First-principles data

Ba2Mg3F10 in C2/m was studied in r2SCAN, where its low-frequency dielectric constant equals 9.7.
monoclinic Sr2Cu(PO4)2 in C2/m, #12 was studied in r2SCAN and HSE06, where its low-frequency dielectric constant equals 6.4.
MgFeTeO6 in P312 was studied in r2SCAN+U and HSE06, where its low-frequency dielectric constant equals 12.6.
trigonal CsSbTeO6 in P312, #149 was studied in PBEsol, where its low-frequency dielectric constant equals 7.4.
orthorhombic SrAg2GeS4 in I222, #23 was studied in r2SCAN, where its low-frequency dielectric constant equals 13.1.
Within r2SCAN, Li2ZnGeS2Se2 in C2 is found to have a low-frequency dielectric constant of 7.9.
monoclinic Ca3Zr2SnN6 in C2/m, #12 was studied in r2SCAN, where its low-frequency dielectric constant equals 47.6.
Within r2SCAN and HSE06, trigonal dipotassium hexafluororhenate (K2ReF6) in P-3m1, #164 is found to have a low-frequency dielectric constant of 6.5.
trigonal Ag2InAlO4 in P-3m1, #164 was studied in r2SCAN, where its low-frequency dielectric constant equals 9.8.
Within BLYP, monoclinic Bi2MoO6 in P21/c, #14 (remark: it relaxed far from the starting structure) is found to have a low-frequency dielectric constant of 33.4.
orthorhombic K2LaCl5 in Pnma, #62 was studied in r2SCAN and r2SCAN+rVV10, where its low-frequency dielectric constant equals 6.9.
Within r2SCAN and r2SCAN+rVV10, monoclinic palladous nitrate (Pd(NO3)2) in P21/c, #14 is found to have a low-frequency dielectric constant of 5.0.
In experiments on KCl (Fm-3m), the static permittivity is 4.7 (sylvite). rock-salt KCl in Fm-3m was studied in r2SCAN, where its low-frequency dielectric constant equals 4.7.
Experiment gives CoTa2O6 (P42/mnm) a static permittivity of 29 (ceramic, at microwave frequency). Within r2SCAN+U, with HSE06's ε∞, CoTa2O6 in P42/mnm is found to have a low-frequency dielectric constant of 30.6.
rhombohedral Lu3InC6N12 in R3, #146 was studied in r2SCAN, where its low-frequency dielectric constant equals 8.6.
rhombohedral YAlCO in R-3m, #166 was studied in PBEsol (remark: doubtful), where its low-frequency dielectric constant equals 23.1.